Calculated properties

SrSb3 (space group C2/m) was studied in r2SCAN+rVV10, where its modulus of elasticity in shear equals 20.1 GPa, its elastic modulus equals 50.3 GPa, its Poisson coefficient equals 0.25, its calculated density equals 5.84 g/cc, its K equals 33.2 GPa and its universal anisotropic index equals 1.1.